Computed values

Formula & Symmetry & Functional & Remark & Maximum atomic magnetic moment μ$_{max}$ [Bohr magnetons] & Saturation magnetic polarisation J$_{s}$ [T] & Energy advantage of parallel spin alignment over the best alternative arrangement [meV per magnetic atom] \\
\hline
CsTlFeCrVO5(PO4) & C2/m & r2SCAN+U & - & 3.94 & 0.00 & -35 \\
monoclinic BaCr$_{2}$Te$_{4}$ & P2$_{1}$/m, no. 11 & DFT (r2SCAN) & the magnetic order is undecided & 3.20 & 0.30 & 0.0 \\